DFT results

formula; symmetry; theory; remark; magnetic moment [μB per atom]
Au1 Pd1 Ru1 V1; No. 47; WC; doubtful; 0.10